crystal  space group  theory  calculated VBM–CBM gap [eV]
magnesium cadmium selenide (MgCd5Se6)  P3m1, #156  DD-r²SCANH  2.23